TlIn3I4 [Pmm2] | r2SCAN+rVV10 | density: 5.98 g/cm³ | energy above competing phases: 2 meV/atom | cohesive energy: 2.58 eV/atom
Re2NiIr [Cmcm] | DFT (r2SCAN) | density: 19.24 g/cm³ | cohesive energy: 6.85 eV/atom | states at Fermi level: 0.73 per eV per atom
Zr6RuSb2 [P-62m] | DFT (r2SCAN) | density: 7.56 g/cm³ | energy above competing phases: 7 meV/atom | cohesive energy: 5.72 eV/atom | states at Fermi level: 0.96 per eV per atom
perovskite-type HoRh3B | DFT (PBE) | density: 10.94 g/cm³ | energy above competing phases: -52 meV/atom | states at Fermi level: 0.79 per eV per atom
orthorhombic LiMgN | r2SCAN+rVV10 | density: 2.44 g/cm³ | energy above competing phases: -64 meV/atom | cohesive energy: 3.55 eV/atom; vs measured: LiMgN (antifluorite type): density 2.41 g/cm³
Mg2TaWN5 [Cm] | DFT (r2SCAN) | density: 7.92 g/cm³ | cohesive energy: 5.74 eV/atom
LaPdSb2 [P4/nmm] | DFT (r2SCAN) | density: 7.79 g/cm³ | energy above competing phases: 14 meV/atom | cohesive energy: 4.26 eV/atom | states at Fermi level: 0.72 per eV per atom
CeAuIn [F-43m] | DFT (r2SCAN) | density: 9.12 g/cm³ | energy above competing phases: 112 meV/atom | cohesive energy: 3.95 eV/atom | states at Fermi level: 1.94 per eV per atom
Y2Cd6O9 [P-31m] | DFT (r2SCAN) | density: 6.99 g/cm³ | energy above competing phases: 73 meV/atom | cohesive energy: 4.32 eV/atom
TaON [Pca21] | DFT (r2SCAN) | density: 11.23 g/cm³ | energy above competing phases: 60 meV/atom | cohesive energy: 7.31 eV/atom
Li3CeAs2 [P-3m1] | DFT (r2SCAN) | density: 4.56 g/cm³ | energy above competing phases: -20 meV/atom | cohesive energy: 3.56 eV/atom
RbPdAuCl4 [P-1] | DFT (r2SCAN) | density: 4.12 g/cm³ | energy above competing phases: 75 meV/atom | cohesive energy: 2.91 eV/atom
MgCdAl2In2S8 [Imm2] | DFT (r2SCAN) | density: 3.826 g/cm³ | mean distance to the nearest neighbour: 2.469 Å | lattice constant a: 7.367 Å | lattice constant b: 7.517 Å | lattice constant c: 10.61 Å | mean distance from In to its 6 nearest neighbours: 2.604 Å
NaAgAs2S4 [P1] | DFT (r2SCAN) | density: 3.98 g/cm³ | cohesive energy: 3.10 eV/atom
BaMgGe [Pnma] | DFT (PBE) | density: 4.49 g/cm³ | cohesive energy: 2.88 eV/atom | states at Fermi level: 0.02 per eV per atom; vs measured: BaMgGe (anti-PbFCl type, P4/nmm): density 4.56 g/cm³ (from cell volume, X-ray)
Fe3Br5F2 [P2/m] | r2SCAN+U+rVV10 | density: 4.21 g/cm³ | energy above competing phases: 36 meV/atom